Within GGA-PBEsol, orthorhombic NbNiAs (Pnma) is found to have a net spin moment of 0.00 Bohr magnetons per atom.

a monoclinic TaNb6W3(110) slab (P2_1/m) was studied in r2SCAN meta-GGA, where its WF equals 3.82 eV.

Within r²SCAN with HSE06 band edges, In on Y's site in cubic Y2O3 (Ia-3) (site 8a at 0 0 0) is found to have a zero-phonon line (ZPL) for hole capture at q = -2 of 4.44 eV, an E_rel (h⁺ capture at q = -2) of 1.35 eV, a mean phonon energy ħω for hole capture at q = -2 of 43 meV, a lower bound on the Huang–Rhys factor S for hole capture in charge state -2 of 31.4, a classical barrier ΔE_b for non-radiative hole capture in the -2 charge state of 1.76 eV and a luminescence band maximum for radiative capture of a hole by the defect with charge -2 of 3.09 eV.

Within r2SCAN meta-GGA, Y2CoGa (P21/m) is found to have an abs(C_Q) for Ga of 18.6 MHz and a maximum gallium nuclear quadrupole resonance (NQR) frequency of 9.65 MHz.

monoclinic Ca8NiZn2 (C2/m) was studied in r2SCAN meta-GGA, where its worst-axis ρ_0λ equals 32.2 ×10⁻¹⁶ Ω m² and its current spin polarisation P equals -4 %.

Interstitial La in LaSb3O9 (Cmcm) (in the growth that favours it most) was studied in r²SCAN with HSE06 band edges (remark: further charges may be stable), where its formation energy (charge +3, Fermi level at VBM) equals -5.07 eV.

monoclinic K2Cd3SnP4 (Cm) was studied in HSE06 hybrid DFT, where its calculated E_g equals 0.17 eV.

orthorhombic MgMnO4 (C222_1) was studied in r²SCAN+U, where its plasma frequency ω_p equals 0.45 eV, its square root of the mean-square Fermi velocity equals 0.90 ×10⁵ m/s, its ρλ equals 232 ×10⁻¹⁶ Ω m², its smallest intraband plasma frequency equals 0.40 eV, its maximum plasma frequency equals 0.53 eV and its ρ_0λ along the best axis equals 184 ×10⁻¹⁶ Ω m².

Within r²SCAN+rVV10, hexagonal molybdenum disulfide (0001) on Te4O9(0001) is found to have a work of separation (WoS) of 0.30 J m-2, a closest atomic contact across the interface of 3.17 angstrom and an interface dipole (ID) of 0.07 eV.

Within r2SCAN meta-GGA, tetragonal Re2IrGaGe4 (P-4n2) is found to have a formation energy of -0.04 eV atom⁻¹.

Within DD-RSH-CAM, interstitial H in orthorhombic Al5As3S3 (Pmm2) is found to have a (+/-) level relative to the valence band maximum of 1.83 eV and a (+/-) level's depth below the conduction band minimum of 0.84 eV.

Within r²SCAN+rVV10, C17H12BrCl4NO2 (P21) is found to have an abs(C_Q) for Br of 556 MHz and a maximum bromine nuclear quadrupole resonance (NQR) frequency of 279 MHz.

Within r²SCAN+rVV10, orthorhombic Sr5As2OSe (Cmc2_1) (at 300 kelvin) is found to have a phonon frequency at which cumulative κ_lat reaches 50% of the total of 41 cm^-1 and a phonon frequency at which cumulative κ_lat reaches 90% of the total of 141 cm^-1.

Within r2SCAN meta-GGA, tetragonal Cu2Al (I4/mmm) is found to have a volume-specific absorption cross-section σ_abs/V of a small sphere in H₂O (400–700 nm) of 19 μm²/μm³ and a volume-specific absorption cross-section σ_abs/V of a small sphere in H₂O (700–1350 nm) of 3.1 μm²/μm³.

orthorhombic Sc2MnSi (Amm2) was studied in r2SCAN meta-GGA, where its net spin moment equals 0.67 Bohr magnetons per atom.

rhombohedral Sc2PbTiO6 (R3) was studied in vdW-DF3-opt1, where its wavenumber of the lowest-lying optical phonon at the Brillouin zone centre (negative if imaginary) equals 81.97 cm^-1.

monoclinic La3Y4S8 (C2/m) was studied in r2SCAN meta-GGA, where its real part of the dielectric function at 633 nm equals -0.77 and its ε″(633 nm) equals 1.8.

Within r²SCAN+D3(BJ), a sheet of TeSe2 (R-3m) (5 layers) is found to have a cleavage energy of 0.34 J m-2.

Within r2SCAN meta-GGA, orthorhombic Ca4Pd (Ibam) is found to have a formation energy of -0.29 eV atom⁻¹.

tetragonal MgIn2Ge (P4/mmm) was studied in HSE06 hybrid DFT, where its calculated E_g equals 0.00 eV.

tetragonal CaIrAlGa5 (P4mm) was studied in GGA-PBEsol, where its atomic volume equals 18.9 Å^3/atom.

Within HISS, a (100) film of FeSb2O6 (thickness ~9 Å, Se replacing the outermost O atoms) (remark: doubtful: this k-mesh is coarse for a metal) is found to have a WF of 6.16 eV.

Within r2SCAN meta-GGA, monoclinic ScZr4Zn (C2/c) is found to have a spectral width of the hyperbolic regime of 0.00 eV and an average imaginary part of the interband relative permittivity (800–2500 nm) of 55.

A missing As atom in orthorhombic FeAs4 (C222_1) (8c site at fractional coordinates (0.22, 0.48, 0.7), growth optimized for forming this defect) was studied in r²SCAN with HSE06 band edges, where its defect formation energy E^f for a mid-gap Fermi level equals 1.73 eV.

Within r2SCAN meta-GGA, tetragonal Sc2Ir5GaSi2 (P4/mbm) is found to have a stiffness coefficient c11 of 335 GPa, a stiffness coefficient c12 of 165 GPa, a stiffness coefficient c13 of 152 GPa, a stiffness coefficient c33 of 386 GPa, a stiffness coefficient c44 of 98.5 GPa and a stiffness coefficient c66 of 132 GPa.

SnGeSeTe (P21/m) was studied in HSE06 hybrid DFT, where its calculated E_g equals 0.71 eV.

Within rev-vdW-DF2, neutral interstitial B in orthorhombic W3MoRu12 (Pmm2) (relative to the pure elements, supercell of 32 atoms) (remark: doubtful: it includes the strain energy of another functional's geometry) is found to have an E_form of 0.23 eV.

chalcopyrite silver aluminum selenide was studied in r2SCAN meta-GGA (remark: signs depend on the cell's orientation), where its second-harmonic generation coefficient d14 equals 11.9 pm/V.

CaY2F8 (Cm) was studied in r2SCAN meta-GGA, where its G equals 39.3 GPa, its Young's modulus E equals 101 GPa, its lateral contraction ratio ν equals 0.29, its mass per unit volume equals 4.35 g/cc, its incompressibility K equals 77.4 GPa and its A_U equals 0.99.

Within r²SCAN+rVV10, a-Hf21.6La10.4Si6.6O40.6N20.9 (remark: a learned potential made the glass) is found to have an isochoric specific heat capacity from harmonic phonons at 100 K of 0.130 kJ/(kg K), an isochoric specific heat capacity from harmonic phonons at 150 K of 0.187 kJ/(kg K), an isochoric specific heat capacity from harmonic phonons at 200 K of 0.232 kJ/(kg K), an isochoric specific heat capacity from harmonic phonons at 250 K of 0.265 kJ/(kg K), an isochoric specific heat capacity from harmonic phonons at room temperature of 0.290 kJ/(kg K) and an isochoric specific heat capacity from harmonic phonons at 400 K of 0.324 kJ/(kg K).

Electrons in orthorhombic ZnAlON (Pmc2_1) was studied in r²SCAN + spin-orbit coupling, where its maximum power factor divided by relaxation time at room temperature equals 2.2 ×10¹⁰ W/(m K² s), its maximum power factor divided by relaxation time at 600 K equals 6.0 ×10¹⁰ W/(m K² s) and its maximum power factor divided by relaxation time at 900 K equals 11 ×10¹⁰ W/(m K² s).

a tetragonal Ca2NiN2(001) slab (I4/mmm) (terminated by Ca over N, from the bulk band edges) was studied in r2SCAN meta-GGA, where its E_vac − E_CBM equals 1.82 eV.